DFT results

formula  symmetry  case  method  result
LiMgAlF6  P321, #150  at 300 K  r2SCAN  median mean free path of heat carriers 25 nm; thermal-conductivity-weighted median phonon group velocity 3.6 km s⁻¹; median relaxation time of heat-carrying phonons 5.9 ps
SrAlIO6  P-31c, #163  at 600 K  r2SCAN  median mean free path of heat carriers 14 nm; thermal-conductivity-weighted median phonon group velocity 3.1 km s⁻¹; median relaxation time of heat-carrying phonons 4.7 ps
Pr3Si2S8I  C2/c, #15  at 300 K  r2SCAN  median mean free path of heat carriers 22 nm; thermal-conductivity-weighted median phonon group velocity 2.2 km s⁻¹; median relaxation time of heat-carrying phonons 10 ps
γ-MnO2  C2/m  at 300 K  r2SCAN+U  median mean free path of heat carriers 98 nm; thermal-conductivity-weighted median phonon group velocity 4.5 km s⁻¹; median relaxation time of heat-carrying phonons 20 ps
potassium hexahydroxoplumbate(IV)  R-3, #148  at 300 K  r2SCAN  median mean free path of heat carriers 13 nm; thermal-conductivity-weighted median phonon group velocity 2.2 km s⁻¹
L12 titanium trialuminide  Pm-3m, #221  at 600 K  r2SCAN  median mean free path of heat carriers 9.8 nm; thermal-conductivity-weighted median phonon group velocity 3.3 km s⁻¹; median relaxation time of heat-carrying phonons 3.5 ps
Ba2TaMoN5  Cmc21  at 600 K  r2SCAN  median mean free path of heat carriers 5.4 nm; thermal-conductivity-weighted median phonon group velocity 2.1 km s⁻¹; median relaxation time of heat-carrying phonons 2.8 ps
Hg2Ge2AsP3  C2, #5  at 600 K  r2SCAN  median mean free path of heat carriers 17 nm; thermal-conductivity-weighted median phonon group velocity 1.9 km s⁻¹; median relaxation time of heat-carrying phonons 11 ps
MgTiIr2  Fm-3m, #225  at 300 K  r2SCAN  median mean free path of heat carriers 140 nm; thermal-conductivity-weighted median phonon group velocity 2.7 km s⁻¹; median relaxation time of heat-carrying phonons 54 ps
Be2Ge2AsP3  C2  at 300 K  r2SCAN  median mean free path of heat carriers 480 nm; thermal-conductivity-weighted median phonon group velocity 3.5 km s⁻¹; median relaxation time of heat-carrying phonons 120 ps
K5AuO2I2  Pbam, #55  at 300 K  r2SCAN+rVV10  median mean free path of heat carriers 13 nm; thermal-conductivity-weighted median phonon group velocity 1.8 km s⁻¹; median relaxation time of heat-carrying phonons 6.9 ps
BaZn3(BO3)2F2  P-3  at 300 K  r2SCAN  median mean free path of heat carriers 14 nm; thermal-conductivity-weighted median phonon group velocity 2.4 km s⁻¹; median relaxation time of heat-carrying phonons 5.3 ps
gold(I) fluoride  Pnma, #62  at 300 K  r2SCAN+rVV10  median mean free path of heat carriers 26 nm; thermal-conductivity-weighted median phonon group velocity 1.8 km s⁻¹; median relaxation time of heat-carrying phonons 12 ps
AgZn2GaTe4  I-42m, #121  at 300 K  r2SCAN+rVV10  median mean free path of heat carriers 140 nm; thermal-conductivity-weighted median phonon group velocity 1.8 km s⁻¹; median relaxation time of heat-carrying phonons 63 ps
Sr2Sb2O7  Imma  at 300 K  r2SCAN  median mean free path of heat carriers 36 nm; thermal-conductivity-weighted median phonon group velocity 3.3 km s⁻¹; median relaxation time of heat-carrying phonons 9.6 ps
La3CuGeS7  P63, #173  at 600 K  r2SCAN  median mean free path of heat carriers 26 nm; thermal-conductivity-weighted median phonon group velocity 2.4 km s⁻¹; median relaxation time of heat-carrying phonons 8.4 ps
MnMo2O8  P-1, #2  at 600 K  r2SCAN+U+rVV10  median mean free path of heat carriers 22 nm; thermal-conductivity-weighted median phonon group velocity 3.2 km s⁻¹; median relaxation time of heat-carrying phonons 6.1 ps
spinel cadmium chromite  Fd-3m, #227  at 300 K  r2SCAN+U  median mean free path of heat carriers 79 nm; thermal-conductivity-weighted median phonon group velocity 3.0 km s⁻¹; median relaxation time of heat-carrying phonons 24 ps
BaCuV2O7  Pnma  at 300 K  r2SCAN  median mean free path of heat carriers 16 nm; thermal-conductivity-weighted median phonon group velocity 2.4 km s⁻¹; median relaxation time of heat-carrying phonons 6.2 ps
Al2AsP  I-42d  at 300 K  r2SCAN  median mean free path of heat carriers 440 nm; thermal-conductivity-weighted median phonon group velocity 3.6 km s⁻¹; median relaxation time of heat-carrying phonons 110 ps
BaZnGeSe4  Ama2  at 600 K  r2SCAN+rVV10  median mean free path of heat carriers 17 nm; thermal-conductivity-weighted median phonon group velocity 1.7 km s⁻¹; median relaxation time of heat-carrying phonons 9.0 ps
Ca2SeS  P4/mmm  at 300 K  r2SCAN  median mean free path of heat carriers 34 nm; thermal-conductivity-weighted median phonon group velocity 2.8 km s⁻¹; median relaxation time of heat-carrying phonons 13 ps
CaLuO(BO3)  Pnma, #62  at 300 K  r2SCAN  median mean free path of heat carriers 21 nm; thermal-conductivity-weighted median phonon group velocity 2.6 km s⁻¹; median relaxation time of heat-carrying phonons 7.2 ps
ZnFeRhO4  Imma, #74  at 600 K  r2SCAN+U  median mean free path of heat carriers 66 nm; thermal-conductivity-weighted median phonon group velocity 3.1 km s⁻¹; median relaxation time of heat-carrying phonons 19 ps